First-principles data

1. TiGeO4 (space group #14): PBEsol mean electronic relative permittivity 6.218, long-wavelength refractive index (mean over directions) 2.494
2. Li4V3O7 (space group #1): r2SCAN+U density 4.05 g/cm³, energy above competing phases 27 meV/atom
3. CrAsS8 (space group #1): PBE theoretical least direct gap 0.26 eV
4. Heusler LiNi2Sn: r²SCAN density 7.69 g/cm³, energy above competing phases 20 meV/atom, cohesive energy 3.76 eV/atom, states at Fermi level 0.57 per eV per atom
5. Zr2TiB6 (space group #166): PBEsol theoretical band gap 0.00 eV
6. Mo2S3Se (space group #8), 2D sheet, 1 layer: LDA mean electron effective mass 0.51 m_e
7. RbAgO (space group #139): r2SCAN+rVV10 density 4.89 g/cm³, energy above competing phases -36 meV/atom, cohesive energy 3.14 eV/atom
8. ScInAlN3 (space group #156), +2% uniaxial strain along [0001]: PET-OMat-S (machine-learned potential) energy relative to the unstrained cell 5.134 meV/atom, uniaxial stress, positive in tension 7.520 GPa